{"formula": "orthorhombic La2Mg6SiGe", "sg": "Amm2, #38", "xc": "hybrid DFT (HSE06)", "cell volume V (20 atoms) [Å³]": 486.8, "volume per atom [Å³]": 24.34}